When Y3Co4Ga2 (space group C2/m) is calculated with r2SCAN meta-GGA, the convex hull distance ΔE_hull is 94 meV atom⁻¹, the cohesive energy (E_coh) is 4.41 eV per atom, the density of states at the Fermi energy is 0.54 per eV per atom, the bare electronic specific heat coefficient γ is 11.43 mJ/(mol K²) and the D_calc is 6.48 g cm⁻³.
When ZrRh (space group Cmcm) is calculated with r2SCAN meta-GGA, the convex hull distance ΔE_hull is 0.0 meV atom⁻¹, the cohesive energy (E_coh) is 6.44 eV per atom, the density of states at the Fermi energy is 0.39 per eV per atom, the bare electronic specific heat coefficient γ is 1.84 mJ/(mol K²) and the D_calc is 8.92 g cm⁻³.
We ran r2SCAN meta-GGA on Ba3SrMg2 (space group P4mm) and found that its convex hull distance ΔE_hull is 22 meV atom⁻¹, its cohesive energy (E_coh) is 1.93 eV per atom, its density of states at the Fermi energy is 0.78 per eV per atom, its bare electronic specific heat coefficient γ is 11.04 mJ/(mol K²) and its D_calc is 3.10 g cm⁻³.
We ran r2SCAN meta-GGA on IrPd2In3 (space group Cmmm) and found that its convex hull distance ΔE_hull is 58 meV atom⁻¹, its cohesive energy (E_coh) is 4.16 eV per atom, its density of states at the Fermi energy is 0.44 per eV per atom, its bare electronic specific heat coefficient γ is 6.18 mJ/(mol K²), its D_calc is 12.04 g cm⁻³ and its formation enthalpy with spin-orbit coupling is -0.395 eV per atom.
We ran r2SCAN meta-GGA on Nb2(PO4)3 (space group C2/c) and found that its convex hull distance ΔE_hull is 0.0 meV atom⁻¹, its cohesive energy (E_coh) is 5.95 eV per atom, its density of states at the Fermi energy is 0.16 per eV per atom, its bare electronic specific heat coefficient γ is 6.6 mJ/(mol K²) and its D_calc is 3.18 g cm⁻³.
When SrMgPdZn (space group R3m) is calculated with r2SCAN meta-GGA, the convex hull distance ΔE_hull is 27 meV atom⁻¹, the cohesive energy (E_coh) is 2.72 eV per atom, the density of states at the Fermi energy is 0.51 per eV per atom, the bare electronic specific heat coefficient γ is 4.80 mJ/(mol K²) and the D_calc is 4.81 g cm⁻³.
When NiPd (space group Cmcm) is calculated with r2SCAN meta-GGA, the convex hull distance ΔE_hull is 87 meV atom⁻¹, the cohesive energy (E_coh) is 4.30 eV per atom, the density of states at the Fermi energy is 1.28 per eV per atom, the bare electronic specific heat coefficient γ is 6.04 mJ/(mol K²) and the D_calc is 10.59 g cm⁻³.
When La6Si2ON (space group Fm-3m) is calculated with r2SCAN meta-GGA, the convex hull distance ΔE_hull is 85 meV atom⁻¹, the cohesive energy (E_coh) is 5.28 eV per atom, the density of states at the Fermi energy is 0.71 per eV per atom, the bare electronic specific heat coefficient γ is 16.8 mJ/(mol K²) and the D_calc is 6.17 g cm⁻³.
When LaCu2Sn (space group P63/mmc) is calculated with r2SCAN meta-GGA, the convex hull distance ΔE_hull is 107 meV atom⁻¹, the cohesive energy (E_coh) is 4.14 eV per atom, the density of states at the Fermi energy is 0.86 per eV per atom, the bare electronic specific heat coefficient γ is 8.08 mJ/(mol K²), the D_calc is 7.67 g cm⁻³ and the formation enthalpy with spin-orbit coupling is -0.395 eV per atom.
We ran r2SCAN meta-GGA on TiNi4Si2 (space group P4_2/mnm) and found that its convex hull distance ΔE_hull is 109 meV atom⁻¹, its cohesive energy (E_coh) is 5.22 eV per atom, its density of states at the Fermi energy is 0.66 per eV per atom, its bare electronic specific heat coefficient γ is 10.92 mJ/(mol K²) and its D_calc is 6.75 g cm⁻³.
When LaPtCuSi2 (space group I-4m2) is calculated with r2SCAN meta-GGA, the convex hull distance ΔE_hull is 34 meV atom⁻¹, the cohesive energy (E_coh) is 5.45 eV per atom, the density of states at the Fermi energy is 0.37 per eV per atom, the bare electronic specific heat coefficient γ is 4.30 mJ/(mol K²), the D_calc is 8.50 g cm⁻³ and the formation enthalpy with spin-orbit coupling is -0.872 eV per atom.
When MoCo2Rh (space group Ama2) is calculated with r2SCAN meta-GGA, the convex hull distance ΔE_hull is 99 meV atom⁻¹, the cohesive energy (E_coh) is 5.13 eV per atom, the density of states at the Fermi energy is 0.61 per eV per atom, the bare electronic specific heat coefficient γ is 5.80 mJ/(mol K²) and the D_calc is 10.48 g cm⁻³.